Computed values

PtGeSe4 in No. 12 by r²SCAN+rVV10 -> volume 22.2 Å³/atom